TcK$_4$O$_4$ (C2/m, monoclinic) by r2SCAN meta-GGA => Néel temperature 1.5 K, magnetic transition temperature from mean-field theory (MFT) 2.5 K, Weiss constant θ -2.3 K, energy span of the magnon dispersion 1.3 meV, maximum spin wave speed c$_{max}$ 1.1 km/s, smallest spin wave velocity 0.26 km/s
TcHICl$_6$ (P1, triclinic) by r2SCAN+rVV10 => Néel temperature 28 K, magnetic transition temperature from mean-field theory (MFT) 45 K, Weiss constant θ -56 K, energy span of the magnon dispersion 8.7 meV, maximum spin wave speed c$_{max}$ 6.6 km/s, smallest spin wave velocity 1.2 km/s
CrNbN (P4/nmm) by r2SCAN meta-GGA (remark: The state that began with all its spins parallel has lost its moments, and lies 50 meV per spin above this order in r2SCAN, which is far less than parallel spins do in the model. So its spins don't follow the model, and none of these values can be relied on) => Néel temperature 794 K, magnetic transition temperature from mean-field theory (MFT) 1460 K, Weiss constant θ -1570 K, energy span of the magnon dispersion 838 meV
MnNaF$_3$ (R3c, rhombohedral) by r2SCAN+U => Néel temperature 58 K, magnetic transition temperature from mean-field theory (MFT) 81 K, Weiss constant θ -81 K, energy span of the magnon dispersion 8.3 meV, maximum spin wave speed c$_{max}$ 3.0 km/s; vs observed: MnNaF3 (Pnma): Néel temperature 60 K (neutron scattering), Curie-Weiss temperature -117 K
PbAgF$_6$ (P-1, triclinic) by r2SCAN meta-GGA => Néel temperature 11 K, magnetic transition temperature from mean-field theory (MFT) 19 K, Weiss constant θ -7.4 K, energy span of the magnon dispersion 13 meV, maximum spin wave speed c$_{max}$ 6.4 km/s, smallest spin wave velocity 0.95 km/s
VCs$_2$Cl$_4$F$_2$ (C2/m, monoclinic) by r2SCAN+U+rVV10 => Néel temperature 0.80 K, magnetic transition temperature from mean-field theory (MFT) 2.1 K, Weiss constant θ -0.80 K, energy span of the magnon dispersion 1.4 meV, maximum spin wave speed c$_{max}$ 0.80 km/s
MoFr$_2$OCl$_5$ (I4mm, tetragonal) by r2SCAN+U+rVV10 => Néel temperature 2.7 K, magnetic transition temperature from mean-field theory (MFT) 6.4 K, Weiss constant θ -6.8 K, energy span of the magnon dispersion 3.4 meV, maximum spin wave speed c$_{max}$ 2.6 km/s
Sc2ZrCo2 (P4/mbm) by r2SCAN meta-GGA => Néel temperature 188 K, magnetic transition temperature from mean-field theory (MFT) 392 K